DFT results

r2SCAN gives the Mn-Au-Bi compound MnAu4Bi in P4/mmm a magnetization M of 0.7 μB/atom.

HSE06 gives CsAg2P6O18 in C2/m a computed bandgap E_g for a single spin orientation of 2.15 eV.

HSE06 gives a substitutional Zn impurity at the In site adjacent to a substitutional Sn impurity at the In site (ZnIn–SnIn) in cubic In2O3 a (+/0) charge transition level above the VBM of 0.50 eV and a (+/0) charge transition level below the CBM of 2.10 eV.

PBEsol predicts that the Fe-Pd-Cu compound FePd2Cu in P4/mmm has a cell parameter a of 2.720 Å, a c-axis lattice parameter of 7.092 Å, a ρ_calc of 10.52 g/cm³, an average nearest-neighbor distance ⟨d_NN⟩ of 2.613 Å and a mean interatomic distance between copper and its 12 nearest neighbouring atoms of 2.655 Å.

r²SCAN with HSE06 band edges predicts that a substitutional O impurity at the P site (OP) in MgGeP2 in I-42d (growth conditions giving the lowest defect formation energy) has a defect formation energy at the valence band maximum (q = +1) of 2.21 eV, a defect formation energy at the valence band maximum (q = 0) of 2.66 eV and a defect formation energy at the valence band maximum (q = -1) of 3.90 eV.

r2SCAN gives Bi3AsO7 in P-1 an E_hull of 63 meV/atom, a cohesive energy of the solid of 4.00 eV per atom, a ρ_calc of 8.64 g/cm³ and a ΔH_f (incl. SOC) of -1.181 eV per atom.

TPSS predicts that Sc2SiS in R-3m has a density of states within about 0.2 eV of the Fermi energy of 0.316 states/eV per atom and a Fermi velocity averaged over the Fermi surface of 4.373 10⁵ m/s.

r²SCAN+rVV10 predicts that TlSbP2Se6 in P2_1 (remark: without LO-TO splitting) has a highest optical phonon frequency at Γ of 507 1/cm.

r²SCAN+rVV10 shifted to the HSE06 gap predicts that C10H16Cl2N4O8 in P-1 has a refractive index extrapolated to infinite wavelength of 1.65, an ion-clamped dielectric constant of 2.72, a n at 589 nm of 1.67, a long-wavelength birefringence of 0.165, an optical anisotropy Δn (589 nm) of 0.176 and an Abbe value of 49.

r2SCAN predicts that calcite-type AlBO3 in R-3c has a fixed-lattice el-ph contribution to dE_g/dT at 300 K of -0.43 meV/K, a constant-volume zero-point band-gap renormalisation of -754 meV and an explicit electron-phonon contribution to the E_g shift at 300 K (zero-point plus thermal) of -802 meV.

r2SCAN gives the Pd-In-Ga compound Pd8InGa2 in Immm an imaginary dielectric function ε_2 (interband only) at 0.5 eV of 73, an imaginary dielectric function ε_2 (interband only) at 0.75 eV of 37, an imaginary dielectric function ε_2 (interband only) at 1 eV of 28, an imaginary dielectric function ε_2 (interband only) at 1.25 eV of 31, an imaginary dielectric function ε_2 (interband only) at 1.5 eV of 26 and an imaginary dielectric function ε_2 (interband only) at 2 eV of 21.

PBEsol predicts that RbNaS (rubidium sodium sulfide) in P4/nmm (uniaxial strain ε = -0.5% along [001]) has a cell parameter a of 4.659 Å, a c-axis lattice parameter of 7.503 Å, a ρ_calc of 2.866 g/cm³, an average nearest-neighbor distance ⟨d_NN⟩ of 2.972 Å, a d_min(Rb–first shell) of 3.303 Å and a longest Rb–neighbour distance in the first coordination sphere of 3.518 Å. When unstrained RbNaS (PbFCl type, P4/nmm) is measured, a = 4.696, c = 7.559 Å.

PET-OMat-S (machine-learned potential) gives the Ba-Li-Bi compound BaLi4Bi2 in R-3m a min. optical phonon freq. at Γ (imag. as negative) of 44.55 1/cm.

r2SCAN gives CaGe2 (calcium germanide) in P-3m1 an average volume per atom of 23 Å^3/atom.

r2SCAN predicts that Be2Si2As3P in C2 has an E_hull of 4 meV/atom, a cohesive energy of the solid of 3.95 eV per atom and a ρ_calc of 3.73 g/cm³.

PET-MAD-S 1.6 (machine-learned potential) predicts that BaMgAu2In2 in P-3m1 has a min. optical phonon freq. at Γ (imag. as negative) of 40.98 1/cm.

r2SCAN predicts that the Sc-Pd-Sn compound Sc6PdSn2 in P-62m has a magnetization M of 0.4 μB/atom.

r²SCAN+rVV10 predicts that wurtzite CuI in P6_3mc has an E_hull of 28 meV/atom, a cohesive energy of the solid of 2.96 eV per atom, a ρ_calc of 5.92 g/cm³ and a ΔH_f (incl. SOC) of -0.150 eV per atom. As measured, CuI (F-43m) has a cohesive energy of 2.65 eV per atom. As measured, CuI (cubic, F-43m) has a density of 5.67 g/cm³ (298 K). As measured, CuI (marshite, F-43m) has a formation enthalpy of -67.8 kJ/mol, or -0.351 eV/atom (298 K).

G0W0 from r²SCAN predicts that eta-carbide W4Ni2C has a τ_e at 2 eV (G₀W₀) of 8.1 fs, a G₀W₀ IMFP for 2 eV electrons of 1.5 nm, a G₀W₀ IMFP for 5 eV electrons of 0.4 nm, a τ_h at 2 eV (G₀W₀) of 6.2 fs and a hole λ_inel (2 eV, G₀W₀) of 0.7 nm.

r²SCAN + SOC gives electrons in Ca4Al2Si2O11 in C2 a highest power factor normalised by the relaxation time at 600 K with a Seebeck coefficient of magnitude no less than 100 microvolts per K of 8.0 ×10¹⁰ W/(m K² s) and a highest power factor normalised by the relaxation time at 900 K with a Seebeck coefficient of magnitude no less than 100 microvolts per K of 16 ×10¹⁰ W/(m K² s).

r²SCAN with HSE06 band edges gives an O vacancy (VO) in NaCaSiO3(OH) in P2_1 (2a site at x = 0.29, y = 0.69, z = 0.29, growth conditions giving the lowest defect formation energy) (remark: further charges may be stable) a defect formation energy at the valence band maximum (q = +2) of -1.84 eV, a defect formation energy at the valence band maximum (q = +1) of 0.89 eV and a defect formation energy at the valence band maximum (q = 0) of 2.47 eV.

PBEsol gives CdZn4O5 in R3m a min. optical phonon freq. at Γ (imag. as negative) of 36.98 1/cm, an average lattice thermal conductivity at 300 K of 11.88 W/mK, a κ_lat ⊥ c at 300 K of 14.96 W/mK and a Tr(κ_L)/3 at 300 K with zero isotopic mass variance of 12.64 W/mK.

r2SCAN predicts that Fe2TiSi (iron titanium silicide) in Fm-3m (remark: without LO-TO splitting) has a highest optical phonon frequency at Γ of 354 1/cm.

r²SCAN+rVV10 with HSE06 band edges predicts that antisite W on the Mo sublattice (WMo) in ordered W0.5Mo0.5Se2 in P-6m2 (growth conditions giving the lowest defect formation energy) has an E_form (E_F at midgap) of 0.02 eV.

r2SCAN predicts that the (10-11) surface plane of IrO3 (iridium oxide) in R-3c (O-terminated, with O and Ir beneath) has an electron work function of 7.1 eV.

r²SCAN+U+rVV10 gives KCoScBr6 in C2 a ΔE to next VB (same spin) of 0.01 eV.

HSE06 predicts that chalcopyrite CdSnAs2 in I-42d (+0.8% (110) biaxial strain) has a computed E_gap of 0.3 eV. Experimentally, unstrained CdSnAs2 (chalcopyrite, I-42d) has a band gap of 0.26 eV (298 K).

HSE06 gives O at an interstitial site adjacent to a substitutional Ga impurity at the Si site (O_i–Ga_Si) in 4H-SiC in P6_3mc a metastable (2−/3−) charge transition level above the VBM of 1.98 eV and a metastable (2−/3−) charge transition level below the CBM of 1.16 eV.

r2SCAN predicts that MnFe3Si4 (manganese iron silicide) in R3 (remark: metallic, and in good metals electrons carry most of the heat) has a bulk modulus divided by modulus of rigidity of 1.82, a longitudinal elastic wave velocity (v_l) of 7.63 km/s, a shear-wave speed c_s of 4.29 km/s, an average speed of sound of 4.78 km/s, a Debye temperature of 637 K and an amorphous limit of the lattice thermal conductivity of 1.8 W/mK.

r2SCAN predicts that the Mg-Pt-Cu compound Mg5Pt4Cu in P4/mmm has a reflectivity at 450 nm of 63 %, a reflectivity at 550 nm of 68 %, a reflectivity at 633 nm of 70 % and a reflectivity at 650 nm of 70 %.

r²SCAN+rVV10 predicts that Pb3CdS4 (lead cadmium sulfide) in P-43m has an E_f of -0.5 eV per atom.

HSE06 gives FrLiSnF6 (francium lithium tin fluoride) in P312 a computed E_gap of 7.4 eV.